DFT results

- MgTe (No. 216): r²SCAN B0 37 GPa